DFT results

MnFe4Si3 (space group Amm2), (001) surface, slab: large by learned potential, on a structure that it relaxed and DFT didn't → MLIP adsorption energy of O (MLIP-relaxed structure, no DFT relaxation) -0.70 eV